First-principles data

At the r2SCAN level, ReGaO5 (I-4) shows a total magnetic moment of 0.00 μB per formula unit.
According to r2SCAN, W2MnB2 (P4/mbm) has a net magnetic moment per f.u. of 0.00 μB.
At the r2SCAN level, HfSiTe (P4/nmm) shows a total spin moment of 0.00 μB per formula unit.
At the r2SCAN level, PdHg3 (Cmcm) shows a net magnetic moment of 0.00 μB/formula unit.